Simulation summary

Q: What does r²SCAN give for CaLaPd4In2 in P-6m2, No. 187?
A: The electrons per atom (filled shells, In 5s) is 1.3, the band centre from the Fermi level (filled shells, In 5s) is -5.85 eV, the electrons per atom (filled shells, In 5p) is 2.1 and the band centre from the Fermi level (filled shells, In 5p) is -2.64 eV.

Q: What does r²SCAN give for Zr2Cu2Au in P4/mbm?
A: The states at the Fermi level per eV per atom of its element (Zr 4d) is 1.50, the states at the Fermi level per eV per atom of its element (Cu 3d) is 0.17 and the states at the Fermi level per eV per atom of its element (Au 5d) is 0.12.

Task: estimate the r²SCAN result for La5Cu2 in C2/c, No. 15.
Answer: mean Bader basin volume (La) 31.2 Å³ and mean Bader basin volume (Cu) 28.9 Å³

Q: What does r²SCAN give for Ta5Ge3 in I4/mcm, No. 140?
A: The vibrational free energy (50 K) is 29 meV/atom, the vibrational free energy (100 K) is 26 meV/atom, the vibrational free energy (200 K) is 6 meV/atom, the vibrational free energy (298 K) is -24 meV/atom, the vibrational free energy (600 K) is -161 meV/atom and the vibrational free energy (1000 K) is -401 meV/atom.

Task: estimate the r²SCAN result for Cs3Li2GaMo4O16 in I-42d.
Answer: mean Bader basin volume (Cs) 34.2 Å³, mean Bader basin volume (Li) 3.0 Å³, mean Bader basin volume (Ga) 8.7 Å³, mean Bader basin volume (Mo) 11.3 Å³ and mean Bader basin volume (O) 18.2 Å³

Task: estimate the r²SCAN result for Mn5As in C2/m, No. 12.
Answer: formation energy -0.1 eV per atom

Q: What does G0W0+BSE give for SrH2CaO2BrCl in Cm, No. 8 (on the lattice of SrH2PbO2BrCl)?
A: The binding energy of the lowest direct exciton is 0.667 eV, the energy of the lowest bright exciton is 6.039 eV and the refractive index at 589 nm with excitons is 1.768.

Task: estimate the r2SCAN+SOC result for AgScTiS4 in Imma.
Answer: r2SCAN gap with the coupling 0.08 eV

Task: estimate the r²SCAN result for SrAg2S2 in P-3m1.
Answer: elastic constant (C11) 99.1 GPa, elastic constant (C12) 42.7 GPa, elastic constant (C13) 41.6 GPa, elastic constant (C33) 95.6 GPa, elastic constant (C44) 22.8 GPa and elastic constant (C14) 5.0 GPa

Q: What does r2SCAN with hybrid band edges give for Hf0.7Al0.3O1.35N0.34/Si (remark: a learned potential made the glass; this method failed its lab check)?
A: The electron barrier is 1.181 eV and the hole barrier is 2.602 eV.

Task: estimate the r²SCAN result for NaHg2F5 in Cmcm.
Answer: mean Bader basin volume (Na) 8.5 Å³, mean Bader basin volume (Hg) 19.7 Å³ and mean Bader basin volume (F) 15.9 Å³

Task: estimate the SevenNet-0 (machine-learned potential) result for Al substituting for Ti in δ′-Ti2N in I41/amd (1 in 20).
Answer: substitution energy 1.4 eV

Q: What does r2SCAN+U give for CsCuO2 in I41/amd, No. 141?
A: The computed least direct gap is 1.60 eV.

Task: estimate the r²SCAN result for Zr2Rh3Cu4 in C2/m, No. 12.
Answer: colour CIELAB (L*) 78, colour CIELAB (a*) -2, colour CIELAB (b*) -3 and colour CIELAB (C*) 4

Task: estimate the r2SCAN, Reuss's bound at 300 K result for BaV3O8 in P21/m.
Answer: Reuss bulk modulus at 300 K by r2SCAN 65.1 GPa

Q: What does HSE06 give for Ba4SbTe2I in Cmme, No. 67?
A: The computed band gap is 0.9 eV.